Computed values

- Zr2TcIn in Fm-3m: r2SCAN meta-GGA density 8.28 g/cm³, energy above competing phases 159 meV/atom, cohesive energy 5.31 eV/atom, states at Fermi level 0.52 per eV per atom